| crystal | space group | method | result | experiment |
|---|---|---|---|---|
| Mg4MnRh5 | P4/mmm | r²SCAN | shear elastic modulus 69.3 GPa; E 178 GPa; ν 0.28; mass density 7.61 g cm⁻³; modulus of hydrostatic compression 135 GPa; universal elastic anisotropy index 0.36 | - |
| Fe9O10 | P-1, triclinic | r²SCAN+U | shear elastic modulus 65 GPa; E 172 GPa | - |
| ε-TaN | P-62m, hexagonal | r²SCAN | shear elastic modulus 199 GPa; E 497 GPa | Young's modulus = 575.65 GPa (ε, 293 K) |
| SmY2Ta3O12 | P2/c, monoclinic | r²SCAN | shear elastic modulus 76 GPa; E 196 GPa | - |